Computed values

1. Pt₂Sn₃/α-Ga₂O₃(0001): r2SCAN with HSE06 band edges (remark: this method failed its lab check) n-SBH 0.63 eV, p-SBH 3.99 eV
2. ZrH₂(101)/BeO₂H₂(011) Schottky contact: r2SCAN+rVV10 with HSE06 band edges (remark: this method failed a lab check: a barrier's change between two metals on one substrate) n-SBH 2.00 eV, p-SBH 5.60 eV
3. Sn/InAlAs₂(001): r2SCAN with HSE06 band edges (remark: this method failed a lab check: a barrier's change between two contacts on one III–V crystal; this method failed a lab check: a barrier's change between two nitrides or other such compounds on Si or Ge) n-SBH 0.548 eV, p-SBH 0.812 eV
4. NiAl(110)–HfO₂(111) (baddeleyite type) interface: r2SCAN+rVV10 with HSE06 band edges n-SBH 1.67 eV
5. Co(0001)–pseudobrookite-type Ta₃N₅(011) interface: r2SCAN+rVV10 with HSE06 band edges n-SBH 0.17 eV
6. Pmmn Ag3Sn(100) on F-43m AlP(110): r2SCAN+rVV10 with HSE06 band edges (remark: this method failed a lab check: a barrier's change between two metals on one substrate) n-SBH 0.87 eV, p-SBH 1.40 eV
7. Pm-3m PrHg(111) on Pnma SrCaSi(001): r2SCAN+rVV10 with HSE06 band edges (remark: this method failed a lab check: a barrier's change between two metals on one substrate; 4f levels left out) n-SBH 0.37 eV, p-SBH 0.47 eV
8. ScAl₃(100)/AlSb(100) Schottky contact: r2SCAN+rVV10 with HSE06 band edges (remark: this method failed a lab check: a barrier's change between two metals on one substrate) n-SBH 1.03 eV, p-SBH 0.52 eV